Calculated properties

According to r²SCAN, Zr₅Zn₄In (P4/mmm, no. 123) has a ΔE_hull of 28 meV/atom, a crystal binding energy relative to isolated atoms of 3.99 eV atom⁻¹, a total DOS at the Fermi energy of 0.41 per eV per atom, a γ_band of 9.6 mJ/(mol K²) and a crystal density of 7.24 g/cc.
At the r²SCAN level, Ni4RhPd4 (I4/mmm) shows a ΔE_hull of 46 meV/atom, a crystal binding energy relative to isolated atoms of 4.46 eV atom⁻¹, a total DOS at the Fermi energy of 0.96 per eV per atom, a γ_band of 20.34 mJ/(mol K²) and a crystal density of 10.77 g/cc.
At the r²SCAN level, Ir2TiAl (I4/mmm) shows a ΔE_hull of 0.0 meV/atom, a crystal binding energy relative to isolated atoms of 6.71 eV atom⁻¹, a total DOS at the Fermi energy of 0.22 per eV per atom, a γ_band of 2.08 mJ/(mol K²), a crystal density of 13.39 g/cc and an energy of formation including the spin-orbit interaction of -1.057 eV atom⁻¹.
At the r²SCAN+rVV10 level, Na₃CePa₂Se₆ (C2/m, no. 12) shows a ΔE_hull of 39 meV/atom, a crystal binding energy relative to isolated atoms of 4.77 eV atom⁻¹, a total DOS at the Fermi energy of 0.31 per eV per atom, a γ_band of 8.8 mJ/(mol K²), a crystal density of 6.03 g/cc and an energy of formation including the spin-orbit interaction of -1.622 eV atom⁻¹.
At the r²SCAN level, Zr2Au4Al3 (Cmce) shows a ΔE_hull of 38 meV/atom, a crystal binding energy relative to isolated atoms of 4.55 eV atom⁻¹, a total DOS at the Fermi energy of 0.51 per eV per atom, a γ_band of 10.80 mJ/(mol K²), a crystal density of 10.88 g/cc and an energy of formation including the spin-orbit interaction of -0.607 eV atom⁻¹.
According to r²SCAN, La₂RhGe₂ (C2/m, no. 12) has a ΔE_hull of 50 meV/atom, a crystal binding energy relative to isolated atoms of 5.15 eV atom⁻¹, a total DOS at the Fermi energy of 0.70 per eV per atom, a γ_band of 8.20 mJ/(mol K²) and a crystal density of 7.33 g/cc.
According to r²SCAN, Sc₂Cr₃Si₄ (P2₁/c, no. 14) has a ΔE_hull of 0.0 meV/atom, a crystal binding energy relative to isolated atoms of 4.66 eV atom⁻¹, a total DOS at the Fermi energy of 0.19 per eV per atom, a γ_band of 4.05 mJ/(mol K²) and a crystal density of 4.68 g/cc.
At the r²SCAN level, Mg₃Ni₂In (Fd3̄m, no. 227) shows a ΔE_hull of 3 meV/atom, a crystal binding energy relative to isolated atoms of 2.97 eV atom⁻¹, a total DOS at the Fermi energy of 0.47 per eV per atom, a γ_band of 6.66 mJ/(mol K²) and a crystal density of 4.96 g/cc.
According to r²SCAN, BaAg₂GaO₄ (I222, no. 23) has a ΔE_hull of 76 meV/atom, a crystal binding energy relative to isolated atoms of 4.22 eV atom⁻¹, a total DOS at the Fermi energy of 0.45 per eV per atom, a γ_band of 8.48 mJ/(mol K²) and a crystal density of 6.77 g/cc.
At the r²SCAN level, PdPt₂Al₂ (P4/mbm, no. 127) shows a ΔE_hull of 68 meV/atom, a crystal binding energy relative to isolated atoms of 5.44 eV atom⁻¹, a total DOS at the Fermi energy of 0.26 per eV per atom, a γ_band of 3.10 mJ/(mol K²), a crystal density of 12.21 g/cc and an energy of formation including the spin-orbit interaction of -0.895 eV atom⁻¹.
At the r²SCAN level, HfTi₂Al (Cmcm, no. 63) shows a ΔE_hull of 14 meV/atom, a crystal binding energy relative to isolated atoms of 5.10 eV atom⁻¹, a total DOS at the Fermi energy of 0.36 per eV per atom, a γ_band of 3.36 mJ/(mol K²), a crystal density of 6.99 g/cc and an energy of formation including the spin-orbit interaction of -0.272 eV atom⁻¹.
At the r²SCAN level, Pd₄CuAu₄ (I4/mmm, no. 139) shows a ΔE_hull of 28 meV/atom, a crystal binding energy relative to isolated atoms of 3.87 eV atom⁻¹, a total DOS at the Fermi energy of 0.53 per eV per atom, a γ_band of 11.16 mJ/(mol K²), a crystal density of 15.01 g/cc and an energy of formation including the spin-orbit interaction of -0.106 eV atom⁻¹.
According to r²SCAN, ZrCu₇Al₅ (Imm2, no. 44) has a ΔE_hull of 9 meV/atom, a crystal binding energy relative to isolated atoms of 4.24 eV atom⁻¹, a total DOS at the Fermi energy of 0.26 per eV per atom, a γ_band of 7.9 mJ/(mol K²) and a crystal density of 6.33 g/cc.
At the r²SCAN level, Sc₂RuCu (P4/mmm, no. 123) shows a ΔE_hull of 0.0 meV/atom, a crystal binding energy relative to isolated atoms of 5.05 eV atom⁻¹, a total DOS at the Fermi energy of 0.60 per eV per atom, a γ_band of 5.68 mJ/(mol K²) and a crystal density of 6.32 g/cc.
At the r²SCAN level, BaZn₉Al₂ (I4₁/amd, no. 141) shows a ΔE_hull of 44 meV/atom, a crystal binding energy relative to isolated atoms of 2.04 eV atom⁻¹, a total DOS at the Fermi energy of 0.29 per eV per atom, a γ_band of 8.3 mJ/(mol K²) and a crystal density of 6.35 g/cc.
At the r²SCAN level, CaPt₂In (P6₃/mmc, no. 194) shows a ΔE_hull of 84 meV/atom, a crystal binding energy relative to isolated atoms of 4.78 eV atom⁻¹, a total DOS at the Fermi energy of 0.39 per eV per atom, a γ_band of 3.68 mJ/(mol K²), a crystal density of 11.13 g/cc and an energy of formation including the spin-orbit interaction of -0.772 eV atom⁻¹.